First-principles data

PET-OMat-S (machine-learned potential) run on monoclinic CoMnNi₁₀ [#12] finished: unit cell volume = 262.7 Å³, number of formula units Z = 2, volume per atom = 10.95 Å³